Compound & Space group & System & Theory & low-frequency dielectric constant used as input to AMSET & Effective polar-optical-phonon (POP) energy [meV] \\
\hline
pyrochlore Hf2Y2O7 & - & - & phonons at Γ and the response to a field (r2SCAN) & 35.9 & 64 \\
InAl3Sb4 & I-42m & temperature: 600, bands: hse06, carriers: electrons, doping: 19 & phonons at Γ and the response to a field (r2SCAN) & 12.7 & 30 \\
AcN & P63mc & - & phonons at Γ and the response to a field (r2SCAN+rVV10) & 13.9 & 61 \\
YScSe3 & Cmcm & - & phonons at Γ and the response to a field (r2SCAN+rVV10) & 21.0 & 30 \\